At the r²SCAN+rVV10 level, AuGaTe2 (Pna21) shows a theoretical band gap with spin-orbit coupling of 0.00 eV. At the r2SCAN meta-GGA level, hexagonal Ti3N2S (P63/mmc, hexagonal) shows a permittivity at 633 nm (ε1) of -17 and a permittivity at 633 nm (ε2) of 12.